Calculated properties

Within r2SCAN, SrLa₄Si₃O₁₃ [#173] is found to have an electron density-of-states effective mass of 6.3 m0, an effective density of states in the conduction band at 300 K of 4e+20 cm⁻³, an energy offset of the second conduction band from the first of 0.00 eV, an effective hole mass of 2.6 m0, a m_h* (DOS) of 4.0 m0 and a valence-band effective DOS at 300 K of 2e+20 cm⁻³. Ba₂CoF₆ [#64] was studied in r²SCAN+U, where its electron density-of-states effective mass equals 25 m0, its effective density of states in the conduction band at 300 K equals 3.1e+21 cm⁻³, its E(next same-spin CB) − E(lowest CB) equals 0.00 eV, its energy distance to the bottom of the conduction band of opposite spin equals 1.05 eV, its m_h* (DOS) equals 22 m0 and its valence-band effective DOS at 300 K equals 2.7e+21 cm⁻³. Y2ZnPtO6 [P21/c] was studied in r2SCAN, where its electron density-of-states effective mass equals 3.2 m0, its effective density of states in the conduction band at 300 K equals 1.4e+20 cm⁻³, its energy offset of the second conduction band from the first equals 0.00 eV, its effective hole mass equals 1.9 m0, its m_h* (DOS) equals 2.4 m0 and its valence-band effective DOS at 300 K equals 9.5e+19 cm⁻³. Na₄Sc₃AlS₈ [#166] was studied in r2SCAN, where its electron density-of-states effective mass equals 0.85 m0, its effective density of states in the conduction band at 300 K equals 2e+19 cm⁻³, its energy offset of the second conduction band from the first equals 0.33 eV, its effective hole mass equals 0.78 m0, its m_h* (DOS) equals 1.8 m0 and its valence-band effective DOS at 300 K equals 6.3e+19 cm⁻³. C₂₄H₁₀N₂Na₂O₁₈Zn₄ [#12] was studied in r²SCAN+rVV10, where its electron density-of-states effective mass equals 10 m0, its effective density of states in the conduction band at 300 K equals 8.3e+20 cm⁻³, its energy offset of the second conduction band from the first equals 0.24 eV, its effective hole mass equals 22 m0, its m_h* (DOS) equals 13 m0 and its valence-band effective DOS at 300 K equals 1.1e+21 cm⁻³. Within r2SCAN, KGdP2O7·2H2O [P21/c] is found to have an electron density-of-states effective mass of 39 m0, an effective density of states in the conduction band at 300 K of 6.2e+21 cm⁻³, an E(next same-spin CB) − E(lowest CB) of 0.00 eV, an energy distance to the bottom of the conduction band of opposite spin of 0.61 eV, an effective hole mass of 31 m0 and a m_h* (DOS) of 11 m0. Ag₃NbO₄ [#31] was studied in r2SCAN, where its electron density-of-states effective mass equals 1.6 m0, its effective density of states in the conduction band at 300 K equals 5e+19 cm⁻³, its energy offset of the second conduction band from the first equals 1.58 eV, its effective hole mass equals 2.7 m0, its m_h* (DOS) equals 4.6 m0 and its valence-band effective DOS at 300 K equals 2.5e+20 cm⁻³. CuCoTeO₆ [#7] was studied in r²SCAN+U, where its electron density-of-states effective mass equals 8.8 m0, its effective density of states in the conduction band at 300 K equals 6.6e+20 cm⁻³, its E(next same-spin CB) − E(lowest CB) equals 0.03 eV, its effective hole mass equals 2.5 m0, its m_h* (DOS) equals 2.4 m0 and its valence-band effective DOS at 300 K equals 9.1e+19 cm⁻³. La₃PtGa₅O₁₄ [#150] was studied in r2SCAN, where its electron density-of-states effective mass equals 13 m0, its effective density of states in the conduction band at 300 K equals 1.2e+21 cm⁻³, its energy offset of the second conduction band from the first equals 0.04 eV, its effective hole mass equals 3.1 m0, its m_h* (DOS) equals 7.9 m0 and its valence-band effective DOS at 300 K equals 5.5e+20 cm⁻³. Within r²SCAN+rVV10, Tl3Sb2AsTe6 [C2/m] is found to have an electron density-of-states effective mass of 0.11 m0, an effective density of states in the conduction band at 300 K of 9.7e+17 cm⁻³, an energy offset of the second conduction band from the first of 0.46 eV, an effective hole mass of 0.17 m0, a m_h* (DOS) of 0.15 m0 and a valence-band effective DOS at 300 K of 1.4e+18 cm⁻³. Cs2PtBr4Cl2 [I4/mmm] was studied in r²SCAN+rVV10, where its electron density-of-states effective mass equals 1.0 m0, its effective density of states in the conduction band at 300 K equals 2.7e+19 cm⁻³, its energy offset of the second conduction band from the first equals 0.88 eV, its effective hole mass equals 1.3 m0, its m_h* (DOS) equals 2.7 m0 and its valence-band effective DOS at 300 K equals 1.1e+20 cm⁻³. TlHoGeBr₆ [#149] was studied in r²SCAN+rVV10, where its electron density-of-states effective mass equals 4.3 m0, its effective density of states in the conduction band at 300 K equals 2.2e+20 cm⁻³, its energy offset of the second conduction band from the first equals 0.11 eV, its effective hole mass equals 1.7 m0, its m_h* (DOS) equals 1.7 m0 and its valence-band effective DOS at 300 K equals 5.5e+19 cm⁻³.